First-principles data

At the r2SCAN+rVV10 level, InAl$_{3}$As$_{4}$ (102) in I$\bar{4}$2m shows a surface energy per unit area of 0.90 J m⁻².
At the r2SCAN meta-GGA level, the (310) surface of Fe8Si in C2/m shows a surface energy per unit area of 2.54 J m⁻².
At the r2SCAN+SOC level, PtAg$_{8}$ (001) in I4/mmm (4.0 Å thick film) (remark: doubtful: it includes the strain energy of another functional's geometry) shows a surface energy per unit area of 1.14 J m⁻².
At the r2SCAN meta-GGA level, Ni$_{3}$Pt$_{4}$Sn (001) in I4/mmm (terminated by a half layer of NiSn over 2 Pt) shows a surface energy per unit area of 1.52 J m⁻².
At the r2SCAN meta-GGA level, Co$_{2}$InGe (110) in Fm$\bar{3}$m shows a surface energy per unit area of 0.88 J m⁻².
According to r2SCAN+rVV10, the (103) surface plane of aluminum antimonide (AlSb) in P$\bar{4}$2$_{1}$m has a surface energy per unit area of 0.66 J m⁻².
According to r2SCAN meta-GGA, the (210) surface of rock-salt HgSe in Fm-3m (ending in half a plane of HgSe over HgSe) has a surface energy per unit area of 0.33 J m⁻².
According to r2SCAN+SOC, Sc$_{2}$PBi (11$\bar{2}$0) in R$\bar{3}$m (5.7 Å thick film) has a surface energy per unit area of 1.25 J m⁻².
At the r2SCAN+rVV10 level, the (201) surface plane of lithium gallium selenide (LiGaSe$_{2}$) in P4$_{1}$2$_{1}$2 (remark: may be polar) shows a surface energy per unit area of 0.53 J m⁻².
At the r2SCAN+rVV10 level, La$_{2}$Zn$_{5}$Al (100) in Amm2 shows a surface energy per unit area of 1.32 J m⁻².
According to r2SCAN meta-GGA, the (130) surface of ZrCoCu in Cmcm (no spin) has a surface energy per unit area of 1.84 J m⁻².
At the r2SCAN+U level, BaCoP$_{2}$O$_{7}$ (010) in P$\bar{1}$ (terminated by O over O and O) shows a surface energy per unit area of 0.39 J m⁻².